First-principles data

crystal, symmetry, system, functional, result
K2Co(CO3)2·4H2O, P21/c, at 300 K, r2SCAN+U+rVV10, cubic forces at classical thermal displacements percent of harmonic 17
cubic ZnMo2O4, Fd-3m, for T = 600 K, r2SCAN+U, cubic forces at classical thermal displacements percent of harmonic 23; four phonon percent of heat carrying phonons scattering 23; tunnelling percent of conductivity 4